DFT results

Calculations on Al2NP (space group Pmn21) with TPSS yield a conventional cell volume of 117.9 Å³ and a number of atoms in the cell of 8.
With DFT-r2SCAN, we obtain for BaSc2O (space group Pm) a conventional cell volume of 564.4 Å³ and a number of formula units Z of 5.
With DFT-r2SCAN, we obtain for Fe4GeSe6 (space group P-4m2, #115) a conventional cell volume of 259.1 Å³ and a number of formula units Z of 1.
Calculations on Tl2BaO4 (space group Pnma, #62) with DFT-r2SCAN yield a conventional cell volume (28 atoms) of 433.4 Å³.
With PET-OMAD-S (machine-learned potential), we obtain for In2SbGa6Al3P12 (space group C2, #5) a conventional cell volume of 1039 Å³, a number of atoms in the cell of 48 and a volume per atom of 21.64 Å³.
With DFT-r2SCAN, we obtain for Cu3Au4 (space group I4/mmm) a conventional cell volume of 209.4 Å³ and a number of atoms in the cell of 14.
With r2SCAN+rVV10, we obtain for Li2Pb5Cl12 (space group C2/m, #12) a conventional cell volume of 1025 Å³ and a number of formula units Z of 2.
Calculations on Zr4CN3 (space group Cmmm, #65) with AM05 yield a conventional cell volume of 192.2 Å³, a number of formula units Z of 2 and a volume per atom of 12.01 Å³.